DFT results

Zr-Ag-Zn compound Zr6AgZn [Pm-3] / BEEF-vdW / cell volume V (Z = 1) 170.4 Å³
TaHfC2 (tantalum hafnium carbide) [P4/mmm] / PBE / cell volume V (4 atoms) 46.52 Å³
Ti-Ta compound TiTa8 [I4/mmm] / EAM (force field) / cell volume V (18 atoms) 323.6 Å³
CsAuMgTe2 (cesium gold magnesium telluride) [Cmme] / r2SCAN / cell volume V (20 atoms) 728.0 Å³ / volume per atom 36.40 Å³